Computed values

r2SCAN+rVV10 predicts that AgNb2F12 (P-1, no. 2) has a net magnetisation M of the isolated layer of 1 μB per formula unit, an overall nucleus-to-nucleus thickness of the 2D sheet of 7.77 Å, a bulk layer spacing d of 8.54 Å and a shortest interlayer contact of 2.81 Å.